DFT results

Formula, Symmetry, System, Functional, Result
CrWP2, P63/mmc, -, r2SCAN, shear elastic modulus 111.9 GPa; Young modulus 265 GPa
TcTiPb2O6, Pc, -, "r2SCAN, at 0 K, by one route", Ps 41.3 μC cm⁻²
anti-CdI2-type disilver monofluoride, -, -, LDA, N(E) within ~0.2 eV of EF 0.121 states/eV per atom
InGaPAs, R3m, +1% biaxial strain in the (0001) plane, PET-OMat-S (machine-learned potential), minimum optical phonon frequency ω_min at the Γ point (imaginary modes negative) 53.32 1/cm
RbCsF2, R-3m, -, r2SCAN, E_f -2.86 eV per atom
CaLu2O4, Cmcm, -, r2SCAN, magnetization M 0.00 μB/atom
Cs3BP2, R-3m, -, HSE06, computed smallest valence-to-conduction band separation at the same k-point 2.54 eV
Cu2TaHf, P-6m2, -, PBEsol, elastic stiffness constant C13 105.3 GPa; elastic stiffness constant C33 232.1 GPa; elastic stiffness constant C44 44.97 GPa; directionally averaged bare plasma frequency 4.541 eV; free-carrier plasma energy in the ab plane 4.587 eV; free-carrier plasma energy in the c direction 4.449 eV